{"formula": "ordered Ga0.25Al0.75N", "sg": "#31", "case": "silicon-for-gallium substitution", "xc": "hybrid DFT (HSE06)", "(+1/0) donor level above the valence band [eV]": 4.91, "donor ionization energy (+1/0) [eV]": 0.06}
{"formula": "AgCuZnSnSe4", "sg": "#82", "case": "antimony-for-tin substitution", "xc": "r2SCAN+rVV10 with HSE06 band edges", "(+1/0) donor level above the valence band [eV]": 0.47, "donor ionization energy (+1/0) [eV]": 0.32}
{"formula": "HgCd2S3", "sg": "Cmc21", "case": "Li on Cd's site", "xc": "hybrid DFT (HSE06)", "(+1/-1) transition level above the valence band [eV]": 0.36, "(+1/-1) transition level below the conduction band [eV]": 1.25}
{"formula": "Lu2Si2O7", "sg": "C2/m", "case": "N on O's site, site 2c at 0 0 0.5", "xc": "hybrid DFT (HSE06)", "(+1/0) donor level above the valence band [eV]": 1.39, "donor ionization energy (+1/0) [eV]": 5.15, "acceptor ionization energy (0/-1) [eV]": 2.87, "(0/-1) acceptor level below the conduction band [eV]": 3.67}